Computed values

* Pd2TaGa (space group P4/mmm): r²SCAN minimum Pd–Ga interatomic distance 2.63 Å, minimum Pd–Ta interatomic distance 2.85 Å
* L-LiTa3O8: r²SCAN minimum Ta–O interatomic distance 1.85 Å, minimum Li–O interatomic distance 2.09 Å
* BaSm2Se4 (space group Pnma): r2SCAN+rVV10 minimum Sm–Se interatomic distance 2.87 Å, minimum Ba–Se interatomic distance 3.33 Å
* TiCr2B4 (space group Immm): r²SCAN minimum B–B interatomic distance 1.76 Å, minimum Cr–B interatomic distance 2.19 Å, minimum Ti–B interatomic distance 2.32 Å
* TlCuPuBr6 (space group C2/c): r2SCAN+U+rVV10 minimum Cu–Br interatomic distance 2.55 Å, minimum Pu–Br interatomic distance 2.78 Å, minimum Tl–Br interatomic distance 3.19 Å
* CsLiWO4 (space group Cc): r²SCAN minimum W–O interatomic distance 1.78 Å, minimum Li–O interatomic distance 1.90 Å, minimum Cs–O interatomic distance 3.15 Å
* SrPt2S3 (space group P41212): r²SCAN minimum Pt–S interatomic distance 2.27 Å, minimum Sr–S interatomic distance 3.08 Å
* Nb4Co5Bi5 (space group I-4): r²SCAN minimum Nb–Co interatomic distance 2.45 Å, minimum Co–Bi interatomic distance 2.56 Å
* Magnéli phase V5O9 (space group P-1): r²SCAN minimum V–O interatomic distance 1.75 Å
* Zr6C3ON2 (space group C2/m): r²SCAN minimum Zr–C interatomic distance 2.26 Å, minimum Zr–N interatomic distance 2.32 Å, minimum Zr–O interatomic distance 2.39 Å
* TaNiIr (space group Cmcm): r²SCAN minimum Ni–Ni interatomic distance 2.43 Å, minimum Ni–Ir interatomic distance 2.57 Å, minimum Ta–Ir interatomic distance 2.62 Å
* Ca2Al2Se5 (space group P-3m1): r2SCAN+rVV10 minimum Al–Se interatomic distance 2.28 Å, minimum Ca–Se interatomic distance 2.85 Å
* Fr2Be3S4 (space group Ibam): r²SCAN minimum Be–S interatomic distance 2.15 Å, minimum Fr–S interatomic distance 3.55 Å
* Tc2O3F2 (space group P-1): r²SCAN minimum Tc–O interatomic distance 1.85 Å, minimum Tc–F interatomic distance 2.04 Å
* SrGe2As2 (space group R-3m): r2SCAN+rVV10 minimum Ge–As interatomic distance 2.61 Å, minimum Sr–As interatomic distance 3.10 Å
* Fe2VSe4 (space group Cm): r2SCAN+rVV10 minimum Fe–Se interatomic distance 2.30 Å, minimum V–Se interatomic distance 2.45 Å
* Ag5MnBr12 (space group C2/m): r2SCAN+rVV10 minimum Mn–Br interatomic distance 2.45 Å, minimum Ag–Br interatomic distance 2.58 Å
* Sc8CoCu2 (space group C2/m): r²SCAN minimum Sc–Cu interatomic distance 2.56 Å, minimum Sc–Co interatomic distance 2.67 Å
* Rb2LiBS3 (space group C2): r2SCAN+rVV10 minimum B–S interatomic distance 1.81 Å, minimum Li–S interatomic distance 2.37 Å, minimum Rb–S interatomic distance 3.24 Å
* Y(SeO3)F (space group P21/m): r²SCAN minimum Se–O interatomic distance 1.67 Å, minimum Y–F interatomic distance 2.19 Å
* Nb6W2Mo (space group C2/m): r²SCAN minimum Nb–W interatomic distance 2.77 Å, minimum W–Mo interatomic distance 2.78 Å, minimum Nb–Mo interatomic distance 2.79 Å, minimum Nb–Nb interatomic distance 2.80 Å
* Ca2Ir2Zn3In (space group Cm): r²SCAN minimum Ir–Zn interatomic distance 2.53 Å, minimum Ir–In interatomic distance 2.70 Å, minimum Ca–Ir interatomic distance 2.89 Å
* CsRb2HgF6 (space group P21/c): r²SCAN minimum Hg–F interatomic distance 2.10 Å, minimum Rb–F interatomic distance 2.72 Å, minimum Cs–F interatomic distance 2.87 Å
* C7H10N6O8 (space group C2/c): r2SCAN+rVV10 minimum H–N interatomic distance 1.02 Å, minimum H–O interatomic distance 1.02 Å, minimum C–O interatomic distance 1.22 Å, minimum C–N interatomic distance 1.30 Å
* Mg2Ni5ZnB2 (space group P4/mbm): r²SCAN minimum Ni–B interatomic distance 2.03 Å, minimum Mg–B interatomic distance 2.46 Å, minimum Ni–Zn interatomic distance 2.48 Å
* cubic Laves phase LuCo2 (space group Fd-3m): r²SCAN minimum Co–Co interatomic distance 2.49 Å, minimum Lu–Co interatomic distance 2.92 Å
* Tl3Cr2PaS6 (space group C2/m): r²SCAN minimum Cr–S interatomic distance 2.43 Å, minimum Pa–S interatomic distance 2.65 Å, minimum Tl–S interatomic distance 3.26 Å
* PrPtSn (space group P-62m): r²SCAN minimum Pt–Sn interatomic distance 2.83 Å, minimum Pr–Pt interatomic distance 3.11 Å
* SrZrSi2O7 (space group P21/c): r²SCAN minimum Si–O interatomic distance 1.61 Å, minimum Zr–O interatomic distance 2.00 Å, minimum Sr–O interatomic distance 2.55 Å
* SrPdZnSn2 (space group P4/nmm): r²SCAN minimum Pd–Sn interatomic distance 2.66 Å, minimum Zn–Sn interatomic distance 2.77 Å, minimum Sr–Sn interatomic distance 3.46 Å
* K2Mg2BiSb (space group P4mm): r2SCAN+rVV10 minimum Mg–Sb interatomic distance 2.92 Å, minimum Mg–Bi interatomic distance 2.97 Å, minimum K–Bi interatomic distance 3.63 Å, minimum K–Sb interatomic distance 3.63 Å
* BaCu (space group P63/mmc): r2SCAN+rVV10 minimum Cu–Cu interatomic distance 2.55 Å, minimum Ba–Cu interatomic distance 3.28 Å